DFT-r2SCAN run on CuRaKF6 [No. 149] finished: volume = 18.3 Å^3/atom
r2SCAN+rVV10 run on Sc5Si3(0001) (P6_3/mcm)/La2O3(0001) (P-3m1) stack (remark: this method failed a lab check: work of separation) finished: ideal work of separation = 1.50 J m⁻²
r2SCAN+U run on ScNiCaO4 [No. 7] finished: calculated bandgap = 0.41 eV
DFT-r2SCAN run on Ra3Ir(CN)3 [P63/m] finished: principal component of the electric field gradient at the radium site = 22.7 ×10²¹ V/m², radium electric field gradient (EFG) asymmetry parameter = 0.35, carbon electric field gradient (EFG) asymmetry parameter = 0.12, principal component of the electric field gradient at the nitrogen site = -3.29 ×10²¹ V/m², nitrogen electric field gradient (EFG) asymmetry parameter = 0.91
DFT-r2SCAN run on CoIr3 [No. 221] (remark: doubtful: a missing or small moment may come from starting with too little spin, or none) finished: electrical resistivity at 300 K = 9.5 uOhm cm
DFT-r2SCAN run on Ag2TiO3 [C2/c] finished: electron effective mass for density of states calculations = 1.3 m₀, 300 K effective density of conduction-band states NC = 3.8e+19 cm⁻³, energy difference between the first and second conduction bands = 0.45 eV, hole effective mass mp* = 4.2 m₀, density of states effective mass of holes = 5.3 m₀, effective density of states at the valence band edge at room temperature = 3.1e+20 cm⁻³
DFT-r2SCAN run on PtSr [No. 225] finished: modulus of elasticity in shear = 20 GPa, Young's modulus = 52 GPa
r2SCAN+rVV10 run on SnMgTe2 [No. 164] finished: volume = 29.4 Å^3/atom